Simulation summary

GGA-PBEsol gives CsCuSe (Cmcm, no. 63) a net magnetic moment μ of 0.0 μB per atom.

r²SCAN gives Ti6ZnTe (Pm-3) a net magnetic moment μ of 0.3 μB per atom.

GGA-PBE gives antiperovskite Sr3PbN a net magnetic moment μ of 0.0 μB per atom.

GGA-PBE predicts that V$_2$O$_5$ (Pmmn, no. 59) has a net magnetic moment μ of 0.0 μB per atom.

r²SCAN predicts that Sr$_2$Pd$_3$O$_4$Cl$_2$ (I4/mmm, no. 139) has a net magnetic moment μ of 0.0 μB per atom.

r²SCAN gives Cs2BeMn2Se4 (P42/nnm) a net magnetic moment μ of 0.0 μB per atom.

GGA-PBE predicts that Lu3Zr (I4/mmm) has a net magnetic moment μ of 0.0 μB per atom.

GGA-PBE predicts that Ba$_2$Gd$_3$H$_{13}$ (P1, no. 1) has a net magnetic moment μ of 0.4 μB per atom.

r2SCAN+rVV10 predicts that Pb$_2$AuBr$_3$F$_2$ (Cmcm, no. 63) has a net magnetic moment μ of 0.0 μB per atom.

r²SCAN predicts that Nb$_2$In$_2$Pb$_{13}$S$_3$ (P$\bar{6}$m2, no. 187) has a net magnetic moment μ of 0.0 μB per atom.

HSE gives SrCrSb (P4/nmm, no. 129) a net magnetic moment μ of 0.0 μB per atom.

r2SCAN+rVV10 gives SbTe3 (R-3m) a net magnetic moment μ of 0.0 μB per atom.

r2SCAN+rVV10 predicts that ICl (Cmcm) has a net magnetic moment μ of 0.0 μB per atom.

HSEsol gives WI2Cl4 (P-1) a net magnetic moment μ of 0.0 μB per atom.

r²SCAN gives Y$_2$Ir$_6$P (R$\bar{3}$m, no. 166) a net magnetic moment μ of 0.0 μB per atom.

r2SCAN+rVV10 predicts that K$_3$Pb$_2$Sn$_4$H$_3$ (P31m, no. 157) has a net magnetic moment μ of 0.0 μB per atom.

r²SCAN predicts that Li$_3$OsO$_4$ (P2/c, no. 13) has a net magnetic moment μ of 0.4 μB per atom.

GGA-PBE gives SrIrF$_7$ (C2/m, no. 12) a net magnetic moment μ of 0.0 μB per atom.

HSE predicts that BiBO$_3$ (R$\bar{3}$c, no. 167) has a net magnetic moment μ of 0.0 μB per atom.

GGA-PBEsol predicts that NiAg$_2$Al (F$\bar{4}$3m, no. 216) (on the lattice of NiCu2Al) has a net magnetic moment μ of 0.0 μB per atom.

r2SCAN+rVV10 gives CaPb2TeO6 (R-3) a net magnetic moment μ of 0.0 μB per atom.

r2SCAN+rVV10 gives (NH$_2$S$_2$Cl)$_2$(S$_2$Cl$_2$)(Cl$_2$)$_2$ (C2, no. 5) a net magnetic moment μ of 0.0 μB per atom.

r²SCAN gives MnCoB (Amm2, no. 38) a net magnetic moment μ of 1.5 μB per atom.

GGA-PBE predicts that MgCo$_6$P$_4$ (P$\bar{6}$m2, no. 187) has a net magnetic moment μ of 0.0 μB per atom.

HSE predicts that LaYAl$_2$O$_6$ (R32, no. 155) has a net magnetic moment μ of 0.0 μB per atom.

r2SCAN+rVV10 gives Cd$_3$AsAt$_3$ (Pm, no. 6) a net magnetic moment μ of 0.0 μB per atom.

r2SCAN+rVV10 predicts that KPd$_2$Te$_3$ (R$\bar{3}$m, no. 166) has a net magnetic moment μ of 0.0 μB per atom.

r²SCAN predicts that SrThV$_2$O$_8$ (I$\bar{4}$m2, no. 119) has a net magnetic moment μ of 0.0 μB per atom.

r²SCAN gives Li$_3$Mg$_3$As$_2$P (P3m1, no. 156) a net magnetic moment μ of 0.0 μB per atom.

r²SCAN gives Ag$_2$GaBS$_4$ (I$\bar{4}$, no. 82) a net magnetic moment μ of 0.0 μB per atom.

r2SCAN+D4 predicts that P3O4F5 (Cmc21) has a net magnetic moment μ of 0.0 μB per atom.

r²SCAN predicts that Na$_3$SrW$_4$O$_7$N$_5$ (P1, no. 1) has a net magnetic moment μ of 0.0 μB per atom.